Simulation summary

Compound  Space group  Functional  Magnetic moment per formula unit [μB]
LaMnRuP2  I-4m2, #119  r2SCAN  0.00